{"formula": "TlMnGeCl6", "sg": "P312", "xc": "r2SCAN+U+rVV10", "abs(CQ) for Cl [MHz]": 23.7, "Cl NQR frequency ν_NQR (highest line) [MHz]": 13.0}
{"formula": "Ba3Pt4Zn2In2", "sg": "P-3m1", "xc": "r2SCAN", "abs(CQ) for In [MHz]": 98.7, "In NQR frequency ν_NQR (highest line) [MHz]": 16.5}
{"formula": "ZrNi6Al", "sg": "P4/mmm", "xc": "r2SCAN", "abs(CQ) for Al [MHz]": 0.921, "Al NQR frequency ν_NQR (highest line) [MHz]": 0.276}
{"formula": "LaIr4In2Ge4", "sg": "I-42m", "xc": "r2SCAN", "abs(CQ) for In [MHz]": 420, "In NQR frequency ν_NQR (highest line) [MHz]": 66.0, "Ge-site Vzz [×10²¹ V/m²]": -16.8, "quadrupole asymmetry parameter for germanium": 0.32, "abs(CQ) for Ge [MHz]": 79.7, "Ge NQR frequency ν_NQR (highest line) [MHz]": 13.2}
{"formula": "Ac2PH2Br", "sg": "P-3m1", "xc": "r2SCAN", "abs(CQ) for H [MHz]": 0.022, "H NQR frequency ν_NQR (highest line) [MHz]": 0.017, "Br-site Vzz [×10²¹ V/m²]": 5.14, "quadrupole asymmetry parameter for bromine": 0.00, "abs(CQ) for Br [MHz]": 38.4, "Br NQR frequency ν_NQR (highest line) [MHz]": 19.2}
{"formula": "Bi2NiRuO6", "sg": "P21/c", "xc": "r2SCAN+U", "abs(CQ) for Ni [MHz]": 12.7, "Ni NQR frequency ν_NQR (highest line) [MHz]": 6.41, "Ru-site Vzz [×10²¹ V/m²]": 8.65, "quadrupole asymmetry parameter for ruthenium": 0.25, "abs(CQ) for Ru [MHz]": 96.2, "Ru NQR frequency ν_NQR (highest line) [MHz]": 28.5}
{"formula": "HfTi2Nb", "sg": "P4/mmm", "xc": "r2SCAN", "abs(CQ) for Ti [MHz]": 3.60, "Ti NQR frequency ν_NQR (highest line) [MHz]": 0.771, "Nb-site Vzz [×10²¹ V/m²]": 4.63, "quadrupole asymmetry parameter for niobium": 0.00, "abs(CQ) for Nb [MHz]": 35.8, "Nb NQR frequency ν_NQR (highest line) [MHz]": 5.97}
{"formula": "RbMnInI4", "sg": "P21/m", "xc": "r2SCAN+U+rVV10", "abs(CQ) for Mn [MHz]": 11.1, "Mn NQR frequency ν_NQR (highest line) [MHz]": 3.15, "In-site Vzz [×10²¹ V/m²]": -1.67, "quadrupole asymmetry parameter for indium": 0.54, "abs(CQ) for In [MHz]": 31.1, "In NQR frequency ν_NQR (highest line) [MHz]": 5.05}